Compound & Symmetry & Theory & Result \\
\hline
Al6P2As3Sb & Pmm2 & DFT (r2SCAN) & cell volume V 276.4 Å³; number of atoms in the cell 12 \\
trigonal Al$_{3}$CuY$_{2}$ & P3m1, no. 156 & DFT (r2SCAN) & cell volume V (6 atoms) 123.8 Å³ \\
rhombohedral Ca$_{2}$SeTe & R3m, no. 160 & DFT-PBEsol & cell volume V (hexagonal axes, 12 atoms) 460.5 Å³ \\
15R-SiC & R3m & DFT (LDA) & cell volume V (hexagonal axes, Z = 15) 308.0 Å³ \\